compound & space group & case & functional & remark & result & expt. \\
\hline
C9H8BrNS & P-1 & at 0.5 GPa & vdW-DF-C09 & doubtful: the cells may differ in a second way, such as a distortion that only some of them made, so their differences needn't come from the stated change & hole eff. mass (directional harmonic avg.) 3.256 m₀ & - \\
NbPd$_{2}$Au & Pmmn, no. 59 & - & DFT (r2SCAN) & - & unscreened Drude plasma energy 4.16 eV; smallest principal value of unscreened ħω_p 3.01 eV; energy of the lowest plasmon mode 12.30 eV; fraction of incident sunlight absorbed by an opaque specimen 42 %; VLT (10 nm film) 15 %; spectral width of the hyperbolic regime 0.00 eV & - \\
Ba$_{2}$AgP & Fm$\bar{3}$m, no. 225 & - & r2SCAN+rVV10 & - & density 5.62 g/cm^3; E$_{hull}$ (compound itself excluded from the hull) 97 meV/atom; cohesive energy 3.57 eV atom⁻¹ & - \\
SrCu$_{3}$O$_{4}$ & Pm$\bar{3}$n, no. 223 & - & DFT (r2SCAN) & - & formation energy relative to the convex hull 69 meV/atom; cohesive energy 4.39 eV atom⁻¹; density 6.24 g/cm^3 & - \\
rutile tin(IV) oxide & - & - & G0W0 with spin-orbit coupling & - & calculated band-gap energy 3.31 eV & band gap 3.5 eV (n-type electrode) \\
InGeTe$_{3}$ & P$\bar{3}$1m, no. 162 & As$_\text{Te}$ & r2SCAN+rVV10 with HSE06 band edges & further charges may be stable & ε(+2/−1) − E$_{v}$ 0.19 eV; E$_{c}$ − ε(+2/−1) 0.86 eV & - \\
TlMo(PO$_{4}$)$_{3}$ & R$\bar{3}$, no. 148 & - & DFT (r2SCAN) & - & magnetic moment per atom 0.00 μ_B/atom & - \\
amorphous Sb32As28S40 & - & - & r2SCAN+rVV10 & a learned potential made the glass & Born effective charge averaged over As atoms 0.09 e; Born effective charge averaged over S atoms -2.15 e; Born effective charge averaged over Sb atoms 2.55 e & - \\
ZrHTeBr & R3m & - & r2SCAN+rVV10 & - & heat of formation -1.14 eV atom⁻¹ & - \\
TaNi$_{2}$Al & P4/mmm, no. 123 & - & hybrid DFT (HSE06) & - & minimum optical phonon frequency ω$_{min}$ at the Γ point (imaginary modes negative) 139.7 cm⁻¹ & - \\
Rb$_{2}$TlGa$_{3}$F$_{12}$ & R$\bar{3}$m, no. 166 & - & DFT (r2SCAN) & - & V$_{zz}$(Ga) -9.75 ×10²¹ V/m²; (V$_{xx}$ − V$_{yy}$)/V$_{zz}$ at the Ga site 0.05; size of the Ga NMR quadrupolar coupling C$_{Q}$ 40.3 MHz; highest Ga NQR frequency 20.2 MHz & - \\
Rb$_{2}$GeSe$_{3}$ & C2/m, no. 12 & electron carriers & HSE06 + spin-orbit coupling & - & peak thermoelectric power factor per relaxation time at 300 K 4.5 ×10¹⁰ W/(m K² s); peak thermoelectric power factor per relaxation time at 600 K 11 ×10¹⁰ W/(m K² s); peak thermoelectric power factor per relaxation time at 900 K 16 ×10¹⁰ W/(m K² s) & - \\
Rb$_{2}$KAt$_{3}$ & P$\bar{3}$m1, no. 164 & (11$\bar{2}$0) facet, 7.8 Å thick film & hybrid DFT (HSE06) & - & E$_{vac}$ − E$_{CBM}$ 2.00 eV & - \\
CsNa$_{2}$BiBr$_{6}$ & R3, no. 146 & (0001) in-plane biaxial strain of -1.2% & HSE06+BSE & - & binding energy E$_{b}$ of the lowest-energy direct exciton 1.200 eV; first bright exciton energy E$_{X}$ 3.379 eV; refractive index at 589 nm including excitonic effects 2.149 & - \\
trigonal La$_{2}$O$_{3}$(0001) covered by 1T-PdTe$_{2}$(0001) & - & - & r2SCAN+rVV10 & this method failed a lab check: work of separation & work of separation W$_{sep}$ 0.422 J/m^2 & - \\
Ir(001) on Bi2O3(010) (bismite structure) & - & - & r2SCAN+rVV10 & - & interlayer distance at the interface 1.48 angstrom & - \\
RbLiH$_{2}$Cl$_{4}$ & I422, no. 97 & - & SevenNet-0 (machine-learned potential) & - & heat of formation -1.14 eV atom⁻¹ & - \\
BaYMn$_{2}$O$_{5}$ & P4/mmm, no. 123 & - & r2SCAN+U & - & ω$_{p}$ 2.67 eV; root mean square (RMS) electron velocity on the Fermi surface 6.55 ×10⁵ m/s; ρ$_{0}$ × λ 45.2 ×10⁻¹⁶ Ω m²; minimum plasma frequency 0.03 eV; highest plasma frequency ω$_{p}$ in any direction 3.27 eV; resistivity–mean free path product along the best axis 30.1 ×10⁻¹⁶ Ω m² & - \\
Fm-3m Au(111) on Pm-3m LaPd3(111) & - & - & r2SCAN+rVV10 & - & work of separation W$_{sep}$ 2.78 J/m^2; closest atomic contact across the interface 2.82 angstrom; interfacial contact potential 1.48 eV & - \\
ordered Rb$_{0.8}$K$_{0.2}$F & I4/m, no. 87 & - & hybrid DFT (HSE06) & - & unit cell dimension a 8.896 angstrom; c-axis lattice parameter 5.636 angstrom; density 3.544 g/cm^3; nearest-neighbor distance averaged over all atoms 2.762 angstrom; shortest interatomic distance 2.725 angstrom & - \\
ScIrGa$_{3}$ & Pm$\bar{3}$m, no. 221 & - & DFT (r2SCAN) & metallic, and in good metals electrons carry most of the heat & B/G ratio 2.31; compressional wave velocity 4.86 km/s; transverse acoustic velocity 2.55 km/s; Debye velocity 2.85 km/s; Debye temperature T$_{D}$ 336 K; minimum lattice thermal conductivity 0.87 W m⁻¹ K⁻¹ & - \\
Fe$_{2}$CoGa & P4/mmm, no. 123 & - & DFT (r2SCAN) & metallic, and in good metals electrons carry most of the heat & B/G ratio 2.15; compressional wave velocity 5.57 km/s; transverse acoustic velocity 2.98 km/s; Debye velocity 3.33 km/s; Debye temperature T$_{D}$ 433 K; minimum lattice thermal conductivity 1.2 W m⁻¹ K⁻¹ & - \\
HfZr$_{2}$Pt$_{4}$Sb$_{4}$ & I$\bar{4}$2m, no. 121 & - & DFT (r2SCAN) & - & formation energy relative to the convex hull 0.0 meV/atom; cohesive energy 5.61 eV atom⁻¹; density 10.63 g/cm^3; ΔE$_{f}$ with SOC -0.988 eV atom⁻¹ & - \\
cubic perovskite CsYbF$_{3}$ & Pm$\bar{3}$m, no. 221 & - & DFT (r2SCAN) & - & V$_{zz}$(Cs) 0.00 ×10²¹ V/m²; V$_{zz}$(Yb) 0.00 ×10²¹ V/m²; V$_{zz}$(F) 1.63 ×10²¹ V/m²; (V$_{xx}$ − V$_{yy}$)/V$_{zz}$ at the F site 0.00 & - \\